Simulation summary

Formula  Symmetry  Theory  Result
C$_{14}$H$_{16}$CdN$_{2}$O$_{6}$  P2$_{1}$/c  r2SCAN+rVV10  volume of the unit cell 727.0 Å³; number of formula units Z 2; volume per atom 9.320 Å³
Ni3 Zn1  I4/mmm  CHGNet 0.3.0 (machine-learned potential)  volume of the unit cell 90.54 Å³; number of atoms in the cell 8